Simulation summary

Task: estimate the r2SCAN meta-GGA result for Al₉Rh₂ [P2₁/c].
Answer: density 4.25 g/cm³, energy above competing phases -5 meV/atom, cohesive energy 4.45 eV/atom and states at Fermi level 0.20 per eV per atom

Q: What does r2SCAN meta-GGA give for Ni₅Sr [P6/mmm] (wavelength: 633, thickness: 10)?
A: The least plasma energy over polarisations is 4.04 eV, the reflectance at 633 nm is 63 %, the plasmonic quality −ε1/ε2 at 633 nm is 0.40, the lightness L* is 82, the redness a* is 0.00 and the yellowness b* is 7.

Task: estimate the PET-MAD-S 1.6 (machine-learned potential) result for Li₂O [Fm3̄m].
Answer: mean lattice thermal conductivity at 300 K 27.05 W/(m K) and mean lattice thermal conductivity at 300 K with a single isotope of each element 28.45 W/(m K)

Q: What does DFT (PBE) give for CoVB₈ [P2₁2₁2]?
A: The volume is 7.5 Å³/atom.

Q: What does r2SCAN meta-GGA give for ReTa₃S₆ [P6₃22]?
A: The shear modulus is 94 GPa.

Task: estimate the r2SCAN, for the best-conducting or the mean polarisation result for In₂TeS [R3̄m].
Answer: energy of the lowest plasmon for the best-conducting or the mean polarisation 1.71 eV

Q: What does RPBE give for zinc blende BN (-1% biaxial strain in the (001) plane)?
A: The calculated band gap is 4.52 eV.
When unstrained BN (zincblende, F-43m) is measured, the band gap is 6.4 eV (300 K, indirect).

Task: estimate the r2SCAN meta-GGA result for Bi₄CsF₁₃ [I4̄].
Answer: volume 15.7 Å³/atom